{"formula": "VMn2B4", "sg": "Immm, no. 71", "xc": "r²SCAN", "interband imaginary permittivity ε″ at 0.5 eV": 43, "interband imaginary permittivity ε″ at 0.75 eV": 34, "interband imaginary permittivity ε″ at 1 eV": 32, "interband imaginary permittivity ε″ at 1.25 eV": 30, "interband imaginary permittivity ε″ at 1.5 eV": 27, "interband imaginary permittivity ε″ at 2 eV": 22}
{"formula": "R-MnO2", "case": "T = 600 K", "xc": "r2SCAN+U", "lattice thermal conductivity along the a axis within a single 100 nm grain [W/m·K]": 12, "phonon thermal conductivity in the b direction inside one 100 nm grain [W/m·K]": 33, "c-axis κph within one 100 nm crystallite [W/m·K]": 9.0}
{"formula": "Sc4Mg3Pt", "sg": "P4/mmm, no. 123", "xc": "r²SCAN", "(ρλ)_max (worst transport axis) [×10⁻¹⁶ Ω m²]": 19.5}
{"formula": "Cr (110)/ilmenite-structured MgTiO3 (10−14) interface", "xc": "r2SCAN+rVV10 with HSE06 band edges", "Schottky barrier height for electrons [eV]": 0.990}
{"formula": "HgSb2Se2Cl2", "sg": "C2/m, no. 12", "case": "+0.8% equibiaxial strain in (001)", "xc": "PET-OMAD-S+D3(BJ) (machine-learned potential)", "E(ε) − E(0) [meV atom⁻¹]": 0.585, "average of the two in-plane principal stresses (tension taken as positive) [GPa]": 0.438}
{"formula": "MgMnGa2O6", "sg": "R3, no. 146", "xc": "r2SCAN+U", "band gap pressure coefficient [meV/GPa]": 21.8, "calculated derivative of the band gap with respect to ln V [eV]": -4.47, "calculated hydrostatic deformation potential of the lowest direct gap (dE/d ln V) [eV]": -4.71, "d ln M/d ln V": 0.45, "incompressibility K [GPa]": 205}
{"formula": "GaN covered by a-Al0.5La0.5O0.91N0.39", "xc": "r²SCAN", "remark": "a learned potential made the glass", "dielectric film density [g/cm³]": 4.84, "ε_inf (insulator)": 4.09}
{"formula": "Ca2PdCuSb2", "sg": "P-6m2, no. 187", "xc": "r²SCAN", "plasma frequency [eV]": 3.69, "rms electron group velocity at EF [×10⁵ m/s]": 6.88, "product of electrical resistivity ρ and carrier mean free path λ [×10⁻¹⁶ Ω m²]": 27.9, "plasma frequency along the direction where it is lowest [eV]": 0.68, "largest intraband plasma frequency [eV]": 4.50, "resistivity scaling figure of merit ρλ for the best axis [×10⁻¹⁶ Ω m²]": 19.3}
{"formula": "CoPtO4", "sg": "I41md, no. 109", "case": "AFM, alternating (001) planes", "xc": "GGA-PBEsol", "density of states within about 0.4 eV of the Fermi energy [states/eV per atom]": 0.761, "maximum spin magnetic moment on a single atom [μ_B]": 0.000, "energy relative to the ferromagnetically initialized state [meV per Co atom]": 40.36}
{"formula": "AuGaSe2", "sg": "P-4m2, no. 115", "xc": "r²SCAN", "formation energy [eV/atom]": -0.35}
{"formula": "NH4MnF3", "sg": "Pnma", "xc": "Meep, on r2SCAN+U with the gap of HSE06", "WGP extinction ratio at 193 nm [dB]": 0.3, "wire-grid polarizer transmittance at 193 nm [%]": 95}
{"formula": "Ti6IrBi2", "sg": "P-62m, no. 189", "xc": "r2SCAN with spin–orbit coupling", "MAE/V [MJ/m³]": 1.15, "magnetic anisotropy ΔE [meV per magnetic atom]": 0.41}